Calculated properties

Compound	Symmetry	Method	Result
Al1 B3 P4	P4̄3m, cubic	PET-OMat-S (machine-learned potential)	volume of the conventional unit cell 111.9 Å³; number of atoms in the cell 8
Mn2As2O7	C2	r2SCAN+U	volume of the conventional unit cell (22 atoms) 279.8 Å³; volume per atom 12.72 Å³
LuSe₂ (lutetium selenide)	P2₁/c, monoclinic	r2SCAN+rVV10	unit cell volume 262.2 Å³; number of formula units Z 4; volume per atom 21.85 Å³
Ga2 Mg2 S2 Se3	P3̄m1, trigonal	optPBE-vdW	unit-cell volume 207.8 Å³; number of formula units Z 1; volume per atom 23.09 Å³
LaNi₆Sn₆ intermetallic	P6/mmm, hexagonal	PBE	cell volume (13 atoms) 228.4 Å³
SrBi₃ intermetallic	Pm3̄m, cubic	r2SCAN	unit cell volume 129.0 Å³; number of formula units Z 1
Cd7 Se5 Te2	R3m, rhombohedral	PBEsol	cell volume V (hexagonal axes, Z = 3) 1251 Å³; volume per atom 29.78 Å³
Au5 S4 Sb1	Pbcm, orthorhombic	r2SCAN+rVV10	unit cell volume 951.6 Å³; number of formula units Z 4
cubic Laves phase YIr₂	-	AM05+U	unit-cell volume (Z = 8) 419.1 Å³
In₆PbTe₂ (indium lead telluride)	I4mm, tetragonal	r2SCAN	unit cell volume 563.9 Å³; number of formula units Z 2
Fr₂MoAgI₆ (francium molybdenum silver iodide)	Fm3̄m, cubic	PBEsol+U	unit cell volume 1521 Å³; number of formula units Z 4; volume per atom 38.03 Å³
AlInO₃ (aluminum indium oxide)	R3c, rhombohedral	MACE-MPA-0 (machine-learned potential)	unit cell volume (hexagonal axes, Z = 6) 316.6 Å³